First-principles data

YFe4Ge2 (Pnnm) by DFT-r2SCAN → density 7.20 g cm⁻³, energy relative to the most stable decomposition products 42 meV/atom, crystal binding energy relative to isolated atoms 4.66 eV atom⁻¹, DOS(EF) 0.47 per eV per atom
orthorhombic LuCo2CmO6 (No. 26) by r²SCAN+U → energy above the ground-state hull 43 meV/atom, density 10.07 g cm⁻³, net magnetic moment 0.00 μB per formula unit, formation energy per atom including spin-orbit coupling -2.479 eV atom⁻¹
tetragonal Br2 Cl1 In1 Mg1 (No. 123), uniaxial [110] strain of +3% by SevenNet-0 (machine-learned potential) → strain-induced change in total energy 2.188 meV/atom, uniaxial tensile stress (negative in compression) 0.820 GPa
rhombohedral Al2 S6 Zn3 (No. 146) by DFT-r2SCAN → compression modulus 54 GPa
monoclinic Ga2 Ni8 Si1 (No. 12) by DFT-r2SCAN → shear modulus 62.7 GPa, Young's modulus E 171 GPa, ν 0.36, density 8.77 g cm⁻³, bulk modulus B 206 GPa, universal anisotropy factor AU 2.9
cubic Ba2 O6 Sn1 Ti1 (No. 225), under an applied pressure of 6 GPa by DFT-r2SCAN → computed band gap 3.58 eV
tetragonal Mn3 Nb5 (No. 123), (100) slab, terminated by a half-occupied layer of Nb2Mn2 over Nb3Mn by DFT-r2SCAN → γ_surf 3.02 J m⁻²
orthorhombic BaTiO3 (100) deposited on tetragonal ZrO2 (001) by r²SCAN+rVV10 → ideal work of separation 1.55 J m⁻², shortest distance across the interface 1.92 Å, interface dipole potential step ΔV -0.485 eV